formula & symmetry & system & theory & result \\
\hline
cubic CrBa2SbO6 & Fm-3m & +1.5% biaxial strain in the (111) plane, other dimensions held & r2SCAN meta-GGA & lowest optical phonon at the zone centre (negative if imaginary) 123.8 cm⁻¹ \\
monoclinic GaCaGeN3 & Cc & - & r2SCAN meta-GGA & formation energy -0.8 eV/atom \\
monoclinic Ni3MgCa4Si8O24 & C2 & - & r2SCAN+U and HSE06 & largest longitudinal e 0.04 C/m²; largest longitudinal d 0.3 pC/N; largest shear d 0.7 pC/N; size of hydrostatic d 0.1 pC/N; largest longitudinal g 4.2 mV m/N; largest thickness coupling k2 0.0 % \\
hexagonal CuLuSi & P63/mmc & (0001)-oriented surface, outermost layer CuSi, subsurface Lu & r2SCAN meta-GGA & work function 5.0 eV \\